Computed values

Within PBE0, the zinc-sodium pair (Zn_i–Na_Zn) in wurtzite zinc oxide (remark: Na_Zn–Zn_i(+1) has rearranged away from the named sites; a level of Na_Zn may be missing) is found to have an association energy (isolated defects minus complex) for Na_Zn^-1 + Zn_i^+2 ⇌ (Na_Zn–Zn_i)^+1 of 2.37 eV.

rock-salt NaCl (Fm-3m) was studied in WC, where its calculated direct gap Eg,dir equals 5.065 eV. Experimentally, it has a band gap of 9.0 eV.

Y6AgAl5 (Cmmm) was studied in DFT (r2SCAN), where its Y 4d PDOS at EF (states/eV/Y atom) equals 0.62, its Ag 4d PDOS at EF (states/eV/Ag atom) equals 0.11 and its Al 3p PDOS at EF (states/eV/Al atom) equals 0.22.

K vacancy in KBi2CuS4 (Cmc21) (in the growth that favours it most) was studied in r²SCAN with HSE06 band edges (remark: further charges may be stable), where its charge-state 0 formation energy (EF at the VB maximum) equals 1.22 eV and its charge-state -1 formation energy (EF at the VB maximum) equals 1.42 eV.